## Pd8Zn2Al (space group C2/m)
r2SCAN meta-GGA results
unit cell volume (Z = 2): 318.8 Å³

## K2PdF4 (space group C2/m)
DFT-LDA results
remark: doubtful: it relaxed to a cell whose proportions differ from the given one's by over 8%
unit cell volume (Z = 2): 220.1 Å³

## K2NaIrH6 (space group Fm-3m)
GGA-PBEsol results
unit cell volume (Z = 4): 510.4 Å³

## KSc21Te32 (space group P2/m)
r2SCAN+rVV10 results
unit cell volume: 1630 Å³
number of atoms in the cell: 54
volume per atom: 30.18 Å³

## BaLaZn2Si2 (space group P-3m1)
HSE06 hybrid DFT results
unit cell volume: 148.7 Å³
number of atoms in the cell: 6
volume per atom: 24.79 Å³

## Ni3CuCd4Zn4 (space group Amm2)
r2SCAN+rVV10 results
unit cell volume (Z = 2): 346.1 Å³

## MgZn5O6 (space group P31m)
GGA-PBE results
unit cell volume: 148.4 Å³
number of atoms in the cell: 12

## Al5CN4 (space group R3m)
r2SCAN meta-GGA results
unit cell volume (hexagonal axes, 30 atoms): 323.4 Å³

## Cs3BiBr6 (space group Fm-3m)
MACE-MPA-0+D3(BJ) (machine-learned potential) results
unit cell volume (Z = 4): 1887 Å³
volume per atom: 47.19 Å³

## InBiNi2O6 (space group R3)
GGA-PBEsol results
unit cell volume (hexagonal axes, 30 atoms): 322.0 Å³
volume per atom: 10.73 Å³

## HfZr3Ti4Ge4 (space group Amm2)
GGA-PBEsol results
unit cell volume (24 atoms): 418.9 Å³

## WZrS2Se2 (space group P3m1)
r2SCAN+rVV10 results
unit cell volume (Z = 1): 131.4 Å³

## Co2Ni3B2 (space group C2/c)
r2SCAN meta-GGA results
unit cell volume: 256.5 Å³
number of atoms in the cell: 28

## Mn2RuAuSb2 (space group P-4m2)
MACE-MPA-0 (machine-learned potential) results
unit cell volume: 122.8 Å³
number of atoms in the cell: 6

## Mn2Ni4AlSn (space group P4/mmm)
r2SCAN meta-GGA results
unit cell volume (Z = 1): 102.7 Å³
volume per atom: 12.84 Å³

## Cu2SSe (space group P3m1)
GGA-PBEsol results
unit cell volume: 214.2 Å³
number of formula units Z: 3
volume per atom: 17.85 Å³

## NiPtAl3 (space group P3m1)
SevenNet-l3i5 (machine-learned potential) results
unit cell volume: 75.14 Å³
number of atoms in the cell: 5

## Ba3SrPb2O8 (space group Amm2)
HSE06 hybrid DFT results
unit cell volume (28 atoms): 482.2 Å³

## W2RuPt9 (space group P4/mmm)
DFT-LDA results
unit cell volume: 176.8 Å³
number of formula units Z: 1

## NbCu2Au15In2 (space group C2/m)
HSE06 hybrid DFT results
unit cell volume (40 atoms): 692.8 Å³

## TiO2(B)
Buckingham (force field) results
unit cell volume (Z = 8): 286.5 Å³

## LaVI5O16 (space group P2_1/c)
RPBE results
unit cell volume: 1644 Å³
number of formula units Z: 4

## CoAgSn4 (space group P4/mmm)
MACE-MPA-0 (machine-learned potential) results
unit cell volume: 138.6 Å³
number of atoms in the cell: 6

## ordered ZnS0.25Se0.75 (space group Cm)
MACE-MPA-0 (machine-learned potential) results
unit cell volume: 366.4 Å³
number of atoms in the cell: 16
volume per atom: 22.90 Å³

## Zr2NbSb (space group P4/mmm)
rSCAN results
unit cell volume (4 atoms): 84.47 Å³

## C5H3NCl4 (space group Cm)
r2SCAN+D4 results
unit cell volume: 432.1 Å³
number of atoms in the cell: 26
volume per atom: 16.62 Å³

## In2B2Al3Sb7 (space group R3m)
GGA-PBEsol results
unit cell volume (hexagonal axes, 42 atoms): 1150 Å³
volume per atom: 27.37 Å³

## LaFeNiAs2 (space group I-4m2)
r2SCAN meta-GGA results
unit cell volume: 182.0 Å³
number of formula units Z: 2
volume per atom: 18.20 Å³

## Na4BaAs2 (space group R-3m)
r2SCAN meta-GGA results
unit cell volume (hexagonal axes, 21 atoms): 565.5 Å³

## Ge5Sn (space group I-4m2)
PET-OMat-S (machine-learned potential) results
unit cell volume (Z = 2): 311.9 Å³

## NiAg2Sn3 (space group P3m1)
MACE-MPA-0 (machine-learned potential) results
unit cell volume: 130.1 Å³
number of formula units Z: 1

## In2Sb2S3Te3 (space group P2/m)
r2SCAN+D3(BJ) results
unit cell volume: 274.1 Å³
number of atoms in the cell: 10
volume per atom: 27.41 Å³